DFT results

Q: What does r2SCAN+rVV10 give for triclinic C16H14BrCuN2O (space group P-1)?
A: The calculated E_gap is 0.64 eV.

Task: estimate the rev-vdW-DF2 result for monoclinic W2ReS4Se2 (space group Cm) (under 2 GPa pressure).
Answer: calculated E_gap 0.00 eV

Q: What does r²SCAN give for a (100)-oriented surface of orthorhombic ordered InP0.5As0.5 (space group Pmn2_1) (10.6 Å slab)?
A: The calculated E_gap is 1.20 eV.

Q: What does HSE06 give for orthorhombic ZnIrSbSeS (space group Pca2_1)?
A: The calculated E_gap is 2.08 eV.